With r2SCAN+rVV10, we obtain for breithauptite (NiSb) (P6₃/mmc) a volume of the conventional unit cell (4 atoms) of 67.68 Å³.

Calculations on tetragonal InZn₂Rh (I4̄m2) with DFT (PBEsol) yield a volume of the conventional unit cell of 120.6 Å³ and a number of formula units Z of 2.

Calculations on wurtzite CdO with HSE06 hybrid DFT yield a volume of the conventional unit cell of 65.23 Å³ and a number of atoms in the cell of 4.

With r2SCAN meta-GGA, we obtain for Rh3Pt (I4/mmm) a cell volume (8 atoms) of 112.9 Å³.

With r2SCAN meta-GGA, we obtain for orthorhombic CuNd₂KS₄ (Cmcm) a volume of the conventional unit cell (Z = 4) of 789.4 Å³.

Calculations on monoclinic Be₃Cd₅S₇Te (Cm) with HSE06 hybrid DFT yield a cell volume V of 693.5 Å³, a number of atoms in the cell of 32 and a volume per atom of 21.67 Å³.

Calculations on Sr3GaPO3 (P63/mmc) with SevenNet-0 (machine-learned potential) yield a unit-cell volume (Z = 2) of 361.5 Å³ and a volume per atom of 22.60 Å³.

Calculations on cubic Ga₃Y (Pm3̄m) with PET-OMAD-S (machine-learned potential) yield a unit cell volume (Z = 1) of 74.54 Å³.

Calculations on vacancy-ordered double perovskite SnCs₂Br₆ with HSE06 hybrid DFT yield a volume of the unit cell (36 atoms) of 1383 Å³.

Calculations on BeZn3S2TeSe (Amm2) with PET-OMat-S+D3(BJ) (machine-learned potential) yield a unit cell volume (Z = 2) of 331.9 Å³.

Calculations on tetragonal Sn₅Pt₅Ta₄ (I4̄) with DFT (PBE) yield a unit cell volume (Z = 2) of 614.0 Å³.

Calculations on cubic Pd₅Sr (F4̄3m) with HISS yield a unit cell volume (24 atoms) of 434.9 Å³.

With r2SCAN meta-GGA, we obtain for rocksalt TaC a volume of the unit cell of 88.89 Å³ and a number of atoms in the cell of 8.

With optB88-vdW, we obtain for monoclinic In₂KNaO₂ (Cm) a conventional cell volume (12 atoms) of 256.0 Å³.

Calculations on orthorhombic AuCu₂Co₂Hf₃ (Ama2) with PET-OMat-S (machine-learned potential) yield a unit-cell volume (Z = 4) of 512.0 Å³ and a volume per atom of 16.00 Å³.

With PET-OMat-S (machine-learned potential), we obtain for tetragonal ZrTi₂N₃ (I4/mmm) a unit cell volume (Z = 2) of 127.3 Å³.

Calculations on orthorhombic ScRbCs₂Br₆ (Pmmn) with r2SCAN+rVV10 yield a conventional cell volume (Z = 2) of 796.4 Å³.

Calculations on monoclinic Al₂Mo₂VNb₃ (C2) with BEEF-vdW yield a cell volume of 259.9 Å³, a number of formula units Z of 2 and a volume per atom of 16.24 Å³.

With r2SCAN meta-GGA, we obtain for rhombohedral Ag₅IO₆ (R3̄c) a conventional cell volume (hexagonal axes, 72 atoms) of 979.2 Å³ and a volume per atom of 13.60 Å³.

With r2SCAN meta-GGA, we obtain for tetragonal SnMnO₄ (I4₁md) a unit cell volume of 255.8 Å³, a number of formula units Z of 4 and a volume per atom of 10.66 Å³.

With GFN1-xTB (tight binding), we obtain for tetragonal Ge₂Si (I4̄m2) a unit-cell volume of 282.4 Å³ and a number of formula units Z of 4.

With r2SCAN meta-GGA, we obtain for rhombohedral Al₃Mn₅Li₂ (R3̄m) a unit cell volume (hexagonal axes) of 428.7 Å³, a number of atoms in the cell of 30 and a volume per atom of 14.29 Å³.

With MACE-MPA-0 (machine-learned potential), we obtain for tetragonal Pt₃ScGe (P4mm) a cell volume of 93.60 Å³ and a number of formula units Z of 1.

Calculations on L12 Pd₃Ti with SevenNet-0 (machine-learned potential) yield a cell volume of 60.76 Å³, a number of atoms in the cell of 4 and a volume per atom of 15.19 Å³.

Calculations on hexagonal CdTa₃P₂S₂ (P6̄m2) with r2SCAN meta-GGA yield a unit cell volume of 146.2 Å³, a number of atoms in the cell of 8 and a volume per atom of 18.27 Å³.

Calculations on cubic CdCu (Pm3̄m) with DFT (PBEsol) yield a unit cell volume (2 atoms) of 30.53 Å³.

Calculations on rhombohedral Fe₄SiGe₃ (R3) with MACE-MPA-0 (machine-learned potential) yield a unit cell volume (hexagonal axes) of 293.6 Å³ and a number of formula units Z of 3.

With DFT (PBEsol), we obtain for PbAl2O4 (Ama2) a cell volume of 397.1 Å³, a number of atoms in the cell of 28 and a volume per atom of 14.18 Å³.

Calculations on ScInN2 (P3m1) with RPBE yield a unit cell volume (4 atoms) of 62.22 Å³ and a volume per atom of 15.56 Å³.

Calculations on orthorhombic CdNaAs (Pnma) with r2SCAN meta-GGA yield a unit-cell volume (12 atoms) of 271.9 Å³ and a volume per atom of 22.66 Å³.

Calculations on orthorhombic HgPb₃SeTe₃ (Amm2) with r2SCAN meta-GGA yield a unit cell volume of 539.8 Å³ and a number of formula units Z of 2.

With DFT (PBEsol), we obtain for Zr (Fm-3m) a unit-cell volume (4 atoms) of 88.98 Å³.